DFT results

At the PET-OMAD-S (machine-learned potential) level, rock-salt CaTe in Fm-3m shows a unit cell volume (Z = 4) of 249.1 Å³.
At the DFT-r2SCAN level, ScTaFe4 in P-6m2 shows a volume of the conventional unit cell of 167.6 Å³ and a number of formula units Z of 2.
At the DFT-r2SCAN level, orthorhombic B6Ti5 in #65 shows a unit-cell volume of 220.2 Å³ and a number of atoms in the cell of 22.
According to DFT-r2SCAN, IrWO5 in I4mm has a unit cell volume of 245.8 Å³ and a number of atoms in the cell of 14.